Calculated properties

At the r2SCAN level, InAu$_2$Sc (#123) shows a unit cell volume (4 atoms) of 78.96 Å³. At the HSE06+D3 level, tungsten oxydichloride (WOCl$_2$) (#12) shows a unit cell volume of 294.1 Å³ and a number of formula units Z of 4. According to PBEsol, rubidium tellurite (Rb$_2$TeO$_3$) (#12) has a unit cell volume (24 atoms) of 554.7 Å³. At the r2SCAN level, HfMoN (P4/nmm) shows a unit cell volume (6 atoms) of 78.84 Å³ and a volume per atom of 13.14 Å³. According to r2SCAN, Ba2PtIn3 (Cm) has a unit cell volume (12 atoms) of 368.3 Å³. At the PBE+rVV10L level, trigonal Te (P3121) shows a unit cell volume (3 atoms) of 100.2 Å³. According to r2SCAN, PtPd$_2$LaGe (#107) has a unit cell volume of 193.0 Å³, a number of atoms in the cell of 10 and a volume per atom of 19.30 Å³. According to PET-OMAD-S (machine-learned potential), Hf2Pb3C3Sn2 (R3m) has a unit cell volume (hexagonal axes, 30 atoms) of 624.2 Å³ and a volume per atom of 20.81 Å³. At the r²SCAN+rVV10 level, Sn$_3$InCsSe$_2$S$_6$ (#164) shows a unit cell volume (13 atoms) of 406.8 Å³. At the optB86b-vdW level, NiLuSi$_3$ (#65) shows a unit cell volume (20 atoms) of 314.0 Å³. According to r2SCAN, NiCuSi2 (Cmcm) has a unit cell volume (Z = 4) of 203.2 Å³ and a volume per atom of 12.70 Å³. According to r2SCAN, ZnHf(CN2)3 (P-6c2) has a unit cell volume of 287.1 Å³, a number of atoms in the cell of 22 and a volume per atom of 13.05 Å³. According to PBEsol, GaAlScN$_3$ (#156) has a unit cell volume (6 atoms) of 57.85 Å³. According to r²SCAN+U, Li$_{15}$CuNi$_4$P$_8$O$_{32}$ (#1) has a unit cell volume of 648.0 Å³ and a number of formula units Z of 1. At the MACE-MPA-0 (machine-learned potential) level, ZnInMgSr (#160) shows a unit cell volume (hexagonal axes) of 342.8 Å³ and a number of atoms in the cell of 12. According to r2SCAN, Ba5SrGa4 (C2/m) has a unit cell volume (20 atoms) of 864.2 Å³.